Computed values

When lorándite TlAsS2(001)/hexagonal GaN(0001)A is calculated with r2SCAN+rVV10, the ideal work of separation is 1.60 J/m², the minimum atom–atom distance between film and substrate is 1.74 Å and the interface dipole Δ is -0.94 eV.
When AlBe4Pt (P-6m2, hexagonal) is calculated with r²SCAN, the formation energy per atom is -0.4 eV atom⁻¹.
When Sc2GaO4 (P21/c) is calculated with r²SCAN, the magnetic moment per atom is 0.0 μ_B/atom.
When Ba2CuZrTe5 (Cmc21) is calculated with r2SCAN+rVV10, the volume per atom is 33 Å^3/atom.
When tungsten substituting for molybdenum in MoTiN (P4/nmm, tetragonal) (substitution level 1/8) is calculated with r²SCAN, the electronic DOS in a window of about ±0.4 eV centered on the Fermi energy is 0.540 states/eV per atom.
We ran r²SCAN on HfLa2O5 (C2/c, monoclinic) and found that its r2SCAN-calculated gap in the absence of spin-orbit effects is 3.80 eV.
When LaO2 (C2/m) is calculated with MS1, the formation energy per atom is -3.1 eV atom⁻¹.
We ran r2SCAN+rVV10 and r2SCAN on In2ZnSeS3 (P1, triclinic) (remark: signs depend on the cell's orientation) and found that its piezoelectric stress coefficient e11 is -0.02 C/m², its piezoelectric stress coefficient e12 is -0.02 C/m², its piezoelectric stress coefficient e13 is -0.02 C/m², its piezoelectric stress coefficient e14 is 0.22 C/m², its piezoelectric stress coefficient e15 is -0.05 C/m² and its piezoelectric stress coefficient e16 is 0.00 C/m².
When LiNaAs2S4 (P1, triclinic) is calculated with HSE06, the calculated electronic band gap is 2.1 eV.
We ran r²SCAN on InPd2Ba2 (Cmmm, orthorhombic) and found that its shear modulus of elasticity is 18.8 GPa, its modulus of elasticity is 49.2 GPa, its Poisson's coefficient ν is 0.31, its theoretical density is 6.78 g/cm3, its bulk modulus B is 42.1 GPa and its elastic anisotropy (universal index) is 0.49.
We ran HSE06 on a (001)-oriented PdIrHf2 surface (C2/m, monoclinic) (19.9 Å slab) and found that its calculated electronic band gap is 0.0 eV.
We ran r²SCAN on Rh4LaCaGe4 (P4/mmm, tetragonal) and found that its average imaginary part of the interband relative permittivity (800–2500 nm) is 26.
When the Ta-terminated Ta2AlC(0001) (211 MAX structure)–Al3Sc(111) interface is calculated with r2SCAN+rVV10, the ideal work of separation is 3.99 J/m², the Wad (capped at 2γ_metal) is 3.00 J/m², the wetting angle is 0 deg and the interlayer distance at the interface is 2.36 Å.
We ran PBEsol+DMFT on Al2Rh6B (Fm-3m, cubic) and found that its largest screened d-shell local moment in the paramagnetic phase is 0.071 μ_B, its maximum instantaneous local moment of a d shell is 1.244 μ_B and its quasi-particle mass in units of the bare band mass is 1.145.
When ZnCdSe2 (Pmn2_1, orthorhombic) is calculated with r²SCAN (remark: signs depend on the cell's orientation), the nonlinear optical coefficient d33 is -27.2 pm/V, the nonlinear optical coefficient d32 is 11.3 pm/V and the nonlinear optical coefficient d31 is 11.1 pm/V.
We ran r2SCAN+rVV10 on ZrMnTe3 (P2_1/m, monoclinic) and found that its first-neighbor distance r(Mn–Te) is 2.80 Å and its first-neighbor distance r(Zr–Te) is 2.97 Å.
We ran r²SCAN on BaIrGa (P63/mmc) and found that its ωp is 3.63 eV, its RMS Fermi velocity is 5.88 ×10⁵ m/s, its resistivity–mean free path product (ρλ) is 22.9 ×10⁻¹⁶ Ω m², its lowest free-carrier plasma energy is 2.94 eV, its maximum plasma energy ħω_p is 3.94 eV and its ρ × λ (best axis) is 20.7 ×10⁻¹⁶ Ω m².
When Cu2HgGeS2Te2 (Fmm2) (+1.6% biaxial strain in the (010) plane) is calculated with r²SCAN, the longest Cu–neighbour distance in the first coordination sphere is 2.598 Å and the (010) out-of-plane strain is -1.004 %.
When IrCo (C2/m, monoclinic) is calculated with r²SCAN, the 3d-projected local density of states at the Fermi level per eV per cobalt atom is 0.96 and the 5d-projected local density of states at the Fermi level per eV per iridium atom is 0.74.
We ran r²SCAN on TaB2 (tantalum diboride) (I4_1/amd, tetragonal) and found that its electron–phonon mass-enhancement parameter λ is 0.77, its relative contribution of the three lowest phonon branches to λ is 37 %, its Tc is 9.6 K, its anisotropic Tc is 9.9 K, its superconducting transition temperature from the McMillan formula is 11 K and its Allen–Dynes Tc is 12 K.
We ran r²SCAN on SnZn2Y (P4/mmm, tetragonal) and found that its product of resistivity and electron mean free path along the least favourable axis is 15.4 ×10⁻¹⁶ Ω m².
When a random alloy of AgInS0.2Te1.8 (I-42d, tetragonal) is calculated with HSE06, the calculated electronic band gap is 1.0 eV.
When Cr4V2O9 (P-3c1) (at 300 K) is calculated with r2SCAN+U, the 100 × F_cubic/F_harmonic at classical thermal displacements is 15, the percentage of the inverse lifetime of heat-carrying phonons due to four-phonon collisions is 2 and the Wigner coherence term as a percentage of total κL is 3.
We ran r2SCAN+rVV10 on Fd-3m MgAl2O4(110) on Fm-3m CaF2(110) and found that its ideal work of separation is 1.19 J/m², its minimum atom–atom distance between film and substrate is 1.81 Å and its interface dipole Δ is 1.17 eV.